DFT results

With r²SCAN+rVV10, we obtain for famatinite-type GaIn3As4 (No. 121) a magnetic moment of 0.00 μB/formula unit.

With r2SCAN, we obtain for Pb2O3 (R-3) a magnetic moment of 0.00 μB/formula unit.

Calculations on tetragonal WTaNa5S8 (No. 81) with r2SCAN yield a magnetic moment of 0.00 μB/formula unit.

Calculations on tetragonal Zn11La (No. 141) with r2SCAN yield a magnetic moment of 0.00 μB/formula unit.